Compound & Space group & Method & Atomic volume [Å^3/atom] \\
\hline
SrRhO6Cl & P312 & SevenNet-0+D3(BJ) (machine-learned potential) & 13.4 \\
CH3NH3Na2InSi(BF4)2F6 & P1 & r2SCAN & 12.8 \\